| Formula | Symmetry | Functional | Result |
|---|---|---|---|
| AlC2LiO6 | R-3 | DFT-PBEsol | C33 120.6 GPa; C44 24.18 GPa; Hill-averaged Poisson ratio 0.232; aggregate compressional wave velocity V_P 7.294 km/s; speed of sound (shear waves, polycrystal) 4.309 km/s; elastic Debye temperature θ_D 691.5 K |
| AgBr8Hg2Tl2 | C2/m | r2SCAN+rVV10 | electric field gradient (EFG) V_zz at thallium nuclei -2.58 ×10²¹ V/m²; η_Q(Tl) 0.92 |
| FeLuO6Po | P-31c | r2SCAN+U | electric field gradient (EFG) V_zz at lutetium nuclei -1.66 ×10²¹ V/m²; η_Q(Lu) 0.01; Lu quadrupolar coupling constant C_Q (absolute value) 140 MHz; maximum lutetium nuclear quadrupole resonance (NQR) frequency 30.0 MHz; electric field gradient (EFG) V_zz at iron nuclei 1.92 ×10²¹ V/m²; η_Q(Fe) 0.00 |
| Ag2Se2O7 | P21/c | DFT-r2SCAN | ΔE(VB1–VB2) 0.00 eV |